compound; space group; system; method; remark; result
TeAsI; P2_1/m, no. 11; neutral arsenic vacancy, 24-atom supercell; LDA; doubtful; "total magnetic moment per cell 0.415 μ_B; maximum site-projected spin moment 0.083 μ_B"
InGaSe2; P-6m2, no. 187; neutral indium-on-selenium antisite defect (site 1 of 4), 48-atom supercell; r2SCAN+rVV10; doubtful; "total magnetic moment per cell 0.333 μ_B; maximum site-projected spin moment 0.045 μ_B"
NaAg3HfS4; P-43m; neutral Ag-on-S antisite, 36-atom cell; AM05; -; "total magnetic moment per cell 1 μ_B; maximum site-projected spin moment 0.242 μ_B"
K3HWOS4; Pmn2_1, no. 31; substitutional iodine impurity at the sulfur site (site 2 of 3), site fraction 1/16; r²SCAN; -; total magnetic moment per cell 1 μ_B
Rb3KCu2P2; Pm, no. 6; neutral rubidium vacancy (site 3 of 3), 32-atom supercell; N12; doubtful; "total magnetic moment per cell 0.237 μ_B; maximum site-projected spin moment 0.025 μ_B"
KOsOCl4; -; substitutional rubidium impurity at the potassium site in a sheet, site fraction 1/4; HSE06; doubtful; total magnetic moment per cell 4 μ_B
W2SeTe3; P-3m1, no. 164; substitutional phosphorus impurity at the selenium site, site fraction 1/8; LDA; doubtful: the moment doesn't fit the electron count, so bands are partly filled on this k-mesh; "total magnetic moment per cell 0.545 μ_B; maximum site-projected spin moment 0.145 μ_B"
RhClI2; -; substitutional selenium impurity at the iodine site in a sheet, site fraction 1/16; PBEsol; -; "total magnetic moment per cell 1 μ_B; maximum site-projected spin moment 0.355 μ_B"